Calculations on h-WO3 in P63/mcm with r2SCAN shifted to the HSE06 gap yield a computed onset above band gap of 1.07 eV, an onset of direct absorption at 10 per μm of 3.73 eV, a direct absorption at 589 nm of 0.00 per μm and an efficiency of an ideal solar cell 0.5 μm thick by direct absorption of 1.9 %. With r2SCAN shifted to the HSE06 gap + spin-orbit coupling, we obtain for Au1 C2 Cs1 in P4/mmm a computed onset above band gap of 0.20 eV, an onset of direct absorption at 10 per μm of 2.97 eV, a direct absorption at 589 nm of 0.00 per μm and an efficiency of an ideal solar cell 0.5 μm thick by direct absorption of 9.8 %. With r2SCAN shifted to the HSE06 gap, we obtain for AgMoAsO6 in P-31c a computed onset above band gap of 0.27 eV, an onset of direct absorption at 10 per μm of 2.34 eV, a direct absorption at 589 nm of 7.4 per μm and an efficiency of an ideal solar cell 0.5 μm thick by direct absorption of 22.4 %. Calculations on Co2 F6 K1 in C2/m with r2SCAN+U shifted to the HSE06 gap yield a computed onset above band gap of 0.00 eV, an onset of direct absorption at 10 per μm of 0.56 eV and a direct absorption at 589 nm of 0.12 per μm.